crystal, method, Ba-projected mean phonon frequency [cm^-1], Br-projected mean phonon frequency [cm^-1]
hexagonal barium dibromide, r²SCAN+rVV10, 80, 92